Calculated properties

compound, symmetry, functional, remark, mixing energy relative to V5Ag and V5Cu in the Cmmm structure [meV/atom]
V10CuAg, C2/m, HSE12, doubtful: the cell and its end members may not have kept one structure, 5.836